DFT results

SrSc4Te6 [Cmcm]; r2SCAN+rVV10; Sr-4d N(E_F) per eV per Sr atom: 0.085; Sc-3d N(E_F) per eV per Sc atom: 1.14; Te-5s N(E_F) per eV per Te atom: 0.004; Te-5p N(E_F) per eV per Te atom: 0.069
zinc telluride ZnTe, interstitial Mn (Mn_i) diffusion, +1 charge state, unpaired electrons: 4; HSE06 hybrid DFT; 3D migration barrier: 0.48 eV